First-principles data

When lithium copper gallium selenide (LiCuGa₂Se₄) [I4̄] (+1.5% strain along the [110] axis, no transverse cell relaxation) is calculated with r2SCAN, the minimum optical phonon frequency ω_min at the Γ point (imaginary modes negative) is 68.38 cm-1.
When Cs2U2O7 [C2/m] (+0.75% biaxial strain in the (001) plane) is calculated with PBEsol, the minimum optical phonon frequency ω_min at the Γ point (imaginary modes negative) is 39.06 cm-1, the mean electronic dielectric constant ε∞ is 4.061 and the directionally averaged long-wavelength refractive index is 2.015.
We ran r2SCAN+D3(BJ) on lead cadmium iodide (Pb₂CdI₆) [P3̄1m] (-1.5% biaxial strain parallel to (0001)) and found that its minimum optical phonon frequency ω_min at the Γ point (imaginary modes negative) is 19.56 cm-1.
When SiGe [P3m1] (+1.5% biaxial strain parallel to (0001)) is calculated with GFN1-xTB (tight binding), the minimum optical phonon frequency ω_min at the Γ point (imaginary modes negative) is 49.29 cm-1.
When TiRu3C [Pm-3m] (on the lattice of ZrRu3C) is calculated with optB86b-vdW, the minimum optical phonon frequency ω_min at the Γ point (imaginary modes negative) is 76.49 cm-1.
When a two-dimensional structure of TaSSe (+3% uniaxial strain along the shortest lattice vector) is calculated with PET-OMat-S (machine-learned potential), the minimum optical phonon frequency ω_min at the Γ point (imaginary modes negative) is 154.5 cm-1.
We ran PET-OMat-S+D3(BJ) (machine-learned potential) on CTe2 [Pbcn] (at 0.5 GPa) and found that its minimum optical phonon frequency ω_min at the Γ point (imaginary modes negative) is 18.60 cm-1.
We ran HSE06 on In3GaSbAs3 [Amm2] and found that its minimum optical phonon frequency ω_min at the Γ point (imaginary modes negative) is 44.79 cm-1.
We ran PBEsol on CdAlGaSe₃Te [P1] (+1.5% biaxial strain parallel to (100)) and found that its minimum optical phonon frequency ω_min at the Γ point (imaginary modes negative) is 56.56 cm-1, its mean electronic dielectric constant ε∞ is 7.592 and its directionally averaged long-wavelength refractive index is 2.755.
When the Sc-Nb-Mn compound ScNb₂Mn₃ [P4/mmm] (P = 4 GPa) is calculated with MACE-MPA-0 (machine-learned potential), the minimum optical phonon frequency ω_min at the Γ point (imaginary modes negative) is 90.15 cm-1.
Measurements on MgSe (rock salt, Fm-3m) find a refractive index of 2.44 (at 589 nm). Measurements on MgSe (rock-salt, Fm-3m) find an electronic permittivity of 5.95. When magnesium selenide (MgSe) [P4₂/mnm] is calculated with r2SCAN, the minimum optical phonon frequency ω_min at the Γ point (imaginary modes negative) is 27.15 cm-1, the mean electronic dielectric constant ε∞ is 4.070, the directionally averaged long-wavelength refractive index is 2.018 and the birefringence (ne − no) is -0.003.
We ran PBEsol on HgZn3STe3 [P3m1] (+1.6% biaxial strain in the (10-10) plane) and found that its minimum optical phonon frequency ω_min at the Γ point (imaginary modes negative) is 23.10 cm-1.
We ran PET-OMat-S (machine-learned potential) on RbBTiO4 [F-43m] and found that its minimum optical phonon frequency ω_min at the Γ point (imaginary modes negative) is 76.92 cm-1, its lattice thermal conductivity (κxx + κyy + κzz)/3 at 300 K is 4.114 W m-1 K-1 and its mean κ_lat of the monoisotopic crystal at T = 300 K is 4.134 W m-1 K-1.
We ran PET-OMat-S (machine-learned potential) on ruthenium tungsten aluminum nitride (RuW₂AlN₄) [P3m1] and found that its minimum optical phonon frequency ω_min at the Γ point (imaginary modes negative) is 54.40 cm-1.
When alpha-cristobalite SiO2 [P41212] is calculated with r2SCAN, the minimum optical phonon frequency ω_min at the Γ point (imaginary modes negative) is 49.23 cm-1.
We ran r2SCAN on the Ba-Pd-Sn compound BaPdSn₂ [R3̄m] and found that its minimum optical phonon frequency ω_min at the Γ point (imaginary modes negative) is 76.34 cm-1, its ρab (phonon-limited, 300 K) is 19.34 uOhm cm, its e-ph resistivity at 300 K (I ∥ c) is 43.24 uOhm cm, its electron-phonon coupling constant λ is 0.304 and its conduction-electron mean free path at 300 K is 10.07 nm.
When the Ti-Nb-Co compound Ti₄NbCo [P4/mmm] (under +6.75% shear between [001] and [100]) is calculated with MACE-MPA-0 (machine-learned potential), the minimum optical phonon frequency ω_min at the Γ point (imaginary modes negative) is 67.70 cm-1.
We ran PBEsol on orthorhombic BeSiN₂ and found that its minimum optical phonon frequency ω_min at the Γ point (imaginary modes negative) is 287.5 cm-1.
We ran LDA on SnC₂O₄ [C2/c] and found that its minimum optical phonon frequency ω_min at the Γ point (imaginary modes negative) is 73.20 cm-1.
When K₂MgGeTe₄ [I4̄2m] (fixed K₂MgSnTe₄ cell) is calculated with PBEsol, the minimum optical phonon frequency ω_min at the Γ point (imaginary modes negative) is 48.71 cm-1.
When potassium lanthanum tin oxide (KLaSn₂O₆) [C2/m] (fixed KLaTi₂O₆ cell) is calculated with r2SCAN, the minimum optical phonon frequency ω_min at the Γ point (imaginary modes negative) is -107.1 cm-1, the mean electronic dielectric constant ε∞ is 3.200 and the directionally averaged long-wavelength refractive index is 1.789.
When CsZn4BiAs2 [P4/mmm] (at 2 GPa) is calculated with PBEsol, the minimum optical phonon frequency ω_min at the Γ point (imaginary modes negative) is -35.65 cm-1.
When 1T-ZrTe₂ (+3% strain along the [112̄0] axis, no transverse cell relaxation) is calculated with BEEF-vdW, the minimum optical phonon frequency ω_min at the Γ point (imaginary modes negative) is 91.51 cm-1.
When Zr₂PtS₄Se₂ [P3m1] is calculated with r2SCAN+D3(BJ), the minimum optical phonon frequency ω_min at the Γ point (imaginary modes negative) is 23.37 cm-1.